Within SCAN, MgNi2Ga in P4/mmm is found to have a unit cell volume of 49.27 Å³ and a number of atoms in the cell of 4. Within GGA-PBEsol, Cs2SiF6 in Fm-3m is found to have a unit cell volume (Z = 4) of 687.5 Å³. Within GGA-PBEsol, Ba2SrPbTe4 in P2/m is found to have a unit cell volume (Z = 1) of 305.9 Å³ and a volume per atom of 38.24 Å³. Y3Tc in Pnma was studied in r²SCAN, where its unit cell volume equals 432.8 Å³ and its number of atoms in the cell equals 16. YGaTe in P-3m1 was studied in r²SCAN, where its unit cell volume equals 177.4 Å³ and its number of atoms in the cell equals 6. Zr3Ga in Pm-3m was studied in MS2, where its unit cell volume (4 atoms) equals 81.12 Å³. CrMnIr6 in P4/mmm was studied in r²SCAN, where its unit cell volume equals 110.6 Å³ and its number of formula units Z equals 1. BaCu5CdP2 in P4/mmm was studied in r²SCAN, where its unit cell volume (Z = 1) equals 152.5 Å³. RuPd4IrSi3 in Amm2 was studied in HSE, where its unit cell volume equals 251.4 Å³ and its number of atoms in the cell equals 18. Within DFT-LDA, GeSb4Se4 in P-3m1 is found to have a unit cell volume of 230.2 Å³, a number of atoms in the cell of 9 and a volume per atom of 25.58 Å³. Y3AlC in Pm-3m was studied in optB88-vdW, where its unit cell volume equals 115.9 Å³ and its number of atoms in the cell equals 5. Within r²SCAN, CeIr2Sn2 in P4/nmm is found to have a unit cell volume of 216.0 Å³, a number of atoms in the cell of 10 and a volume per atom of 21.60 Å³. Within WC, WGe2 in I4/mmm is found to have a unit cell volume (Z = 2) of 89.99 Å³ and a volume per atom of 15.00 Å³. ordered Si0.5Ge0.5 in R3m was studied in GFN1-xTB (tight binding), where its unit cell volume (hexagonal axes, 42 atoms) equals 967.8 Å³. Within r²SCAN, Fe2AgS4 in Fd-3m (remark: not the ground state) is found to have a unit cell volume of 956.0 Å³ and a number of formula units Z of 8. Zr10In3Sn3 in P-62m was studied in r²SCAN+rVV10, where its unit cell volume equals 362.4 Å³, its number of formula units Z equals 1 and its volume per atom equals 22.65 Å³. Within r²SCAN+rVV10, Na2BaPbS4 in I-42m is found to have a unit cell volume (16 atoms) of 426.7 Å³. Within MACE-MPA-0 (machine-learned potential), RuCo2Si6 in P-3m1 is found to have a unit cell volume of 123.2 Å³, a number of formula units Z of 1 and a volume per atom of 13.69 Å³. Nb3CN2 in P-6m2 was studied in PET-OMat-S (machine-learned potential), where its unit cell volume equals 67.99 Å³ and its number of formula units Z equals 1. CoAsTe in Pmn21 was studied in GGA-PBE, where its unit cell volume equals 112.3 Å³ and its number of atoms in the cell equals 6. Within r²SCAN, Lu2Co3Al in R-3m is found to have a unit cell volume (hexagonal axes, Z = 3) of 283.0 Å³. Within PET-OMat-S (machine-learned potential), ZnHg3Te4 in P-43m is found to have a unit cell volume of 279.7 Å³ and a number of formula units Z of 1. Within DFT-LDA, CaPb3 in Pm-3m is found to have a unit cell volume (Z = 1) of 111.4 Å³. Within Stillinger-Weber (force field), Zn2SSe in P-4m2 is found to have a unit cell volume of 85.91 Å³, a number of formula units Z of 1 and a volume per atom of 21.48 Å³. In2Al5 in R-3m was studied in GGA-PBE, where its unit cell volume (hexagonal axes, 21 atoms) equals 416.2 Å³. Within r²SCAN+rVV10, Dy3SnC in Pm-3m is found to have a unit cell volume (5 atoms) of 114.5 Å³ and a volume per atom of 22.90 Å³. Within PET-OMat-S (machine-learned potential), BaCeGe2 in Cmcm is found to have a unit cell volume (Z = 4) of 473.2 Å³. Within GGA-PBEsol, BaSrOsH6 in F-43m is found to have a unit cell volume of 469.7 Å³ and a number of formula units Z of 4. Gd2In in P63/mmc was studied in GGA-PBEsol, where its unit cell volume equals 165.6 Å³ and its number of formula units Z equals 2. Within PET-MAD-S 1.6 (machine-learned potential), CsHgBiF6 in P312 is found to have a unit cell volume of 210.3 Å³ and a number of formula units Z of 1. Within DFT-LDA, IrPdSi in F-43m is found to have a unit cell volume of 174.3 Å³, a number of atoms in the cell of 12 and a volume per atom of 14.53 Å³. Within r²SCAN, TiWSiGe in Pmm2 is found to have a unit cell volume of 120.7 Å³ and a number of atoms in the cell of 8.